(100)-oriented Rb2NaMoF6 surface (space group Fm-3m), top layer half a layer of Rb, then F | r2SCAN+U | surface energy: 0.47 J/m²
a-Si0.75Zr0.25O0.63N0.91 | r2SCAN+rVV10 (remark: a learned potential made the glass) | harmonic heat capacity (500 K): 0.762 J/(g K) | harmonic heat capacity (600 K): 0.810 J/(g K)
lead(II) carbonate (PbCO3) (space group Pmmn), at 4 gigapascals | revTPSS | mean electron mass: 1.24 electron masses
Y2AuO4 (space group I4/mmm) | r2SCAN meta-GGA (remark: has imaginary modes) | most imaginary phonon frequency: -286 cm-1
Sc3SbSe2 (space group C2/c) | r2SCAN meta-GGA | field gradient Vzz (Sb): 1.30 ×10²¹ V/m² | field gradient's asymmetry (Sb): 0.04 | quadrupole coupling size (Sb): 17.1 MHz | highest NQR line (Sb): 5.14 MHz
W2Co2Ni3 (space group Cmmm), parallel magnetic moments | DFT-LDA | calculated band gap: 0.00 eV
Ba3CuAu3 (space group Imm2) | r2SCAN meta-GGA | width of hyperbolic range: 0.00 eV | mean interband ε2 from 800 to 2500 nm: 22
Bi2WO4(TeO3)2 (space group C2/c) | r2SCAN+rVV10 (remark: without LO-TO splitting) | top optical phonon: 892 cm⁻¹
Na3AgZr2Se6 (space group C2/m) | r2SCAN meta-GGA | mean Bader charge (Na): 0.86 e | mean Bader charge (Ag): 0.42 e | mean Bader charge (Zr): 2.10 e | mean Bader charge (Se): -1.20 e
Mg3Zr4N7 (space group Cmmm) | DFT (PBEsol) | energy of formation: -1.57 eV per atom
CsTmZnTe3 (space group Cmcm) | BEEF-vdW | energy of formation: -1.10 eV per atom
a-Si45Te55 (at.%) | r2SCAN+rVV10 (remark: a learned potential made the glass) | electronic dielectric constant: 9.37 | static dielectric constant: 11.9
Na2ReO3 (space group P63/mcm), calculated at 600 K | r2SCAN meta-GGA | frequency below which heat is carried (50%): 46 cm-1 | frequency below which heat is carried (90%): 747 cm-1
cobalt disulphide (CoS2) (space group Pnma) | r2SCAN shifted to the HSE06 gap | calculated onset above band gap: 0.38 eV | onset of direct absorption at 10 per μm: 1.54 eV | direct absorption at 589 nm: 32 per μm | efficiency of an ideal solar cell 0.5 μm thick by direct absorption: 19.7 %
SrThAs2 (space group I41/amd), temperature: 300, grain: 50 | Boltzmann equation in PET-OMat, on a structure that the potential relaxed and DFT didn't | mean lattice thermal conductivity at 300 K by the Boltzmann equation in a learned potential: 6.37 W/(m K) | lattice thermal conductivity in its best direction at 300 K by the Boltzmann equation in a learned potential: 7.50 W/(m K) | lattice thermal conductivity in its worst direction at 300 K by the Boltzmann equation in a learned potential: 4.11 W/(m K) | ratio of the best direction's lattice thermal conductivity to the worst's at 300 K by the Boltzmann equation in a learned potential: 1.83 | mean lattice thermal conductivity with one isotope of each element at 300 K by the Boltzmann equation in a learned potential: 6.39 W/(m K) | mean width of the phonons, as a share of their frequency, at 300 K by the Boltzmann equation in a learned potential: 1.08 %
BaFe2S4 (space group I422), start: r²SCAN | G₀W₀@r2SCAN | band gap by G0W0 from r2SCAN: 2.18 eV | least direct gap within one spin by G0W0 from r2SCAN: 2.36 eV | splitting of the conduction edge between the spins by G0W0 from r2SCAN: 0.00 eV | splitting of the valence edge between the spins by G0W0 from r2SCAN: 0.00 eV
SmPdIn (space group P-62m) | r2SCAN meta-GGA | interband ε2 (3 eV): 13 | interband ε2 (5 eV): 6.4
Pt4ZnCuAl2 (space group Cmmm) | HSEsol | lowest optical phonon at the zone centre (negative if imaginary): 32.31 cm⁻¹
ordered Mg0.25Zn0.75S (space group R3m) | DFT (PBEsol) | volume: 20.0 Å³ per atom
Sr6SnO8 (space group Fm-3m), vacancy on the O sublattice, 24e Wyckoff site, (x, y, z) = (0.21, 0, 0) | r2SCAN with HSE06 band edges (remark: further charges may be stable) | unpaired electrons (charge +2): 0.00 | unpaired electrons (charge +1): 1 | unpaired electrons (charge 0): 0.00
Ga3NPSb (space group P3m1) | DFT (PBEsol) | shear modulus (Hill average): 29.45 GPa | Young's modulus (Hill average): 78.27 GPa | elastic constant C11: 109.6 GPa | elastic constant C12: 61.36 GPa | elastic constant C13: 48.45 GPa | elastic constant C33: 153.8 GPa
Ca2Rh6B (space group Fm-3m), (111) surface, 18.7 Å film | DFT (PBEsol) | work function: 4.01 eV
19H-carborundum | r2SCAN meta-GGA | energy of formation: -0.30 eV per atom [lab value: SiC (cubic, beta, F-43m): formation enthalpy = -65.3 kJ/mol (298.15 K)]
ScTiCoRu (space group F-43m) | r2SCAN meta-GGA | energy of formation: -0.52 eV per atom